Calculated properties

a (102)-oriented LiGaGeSiN₄ surface in I-4, No. 82 was studied in DFT-r2SCAN, where its surface energy equals 2.33 J/m2.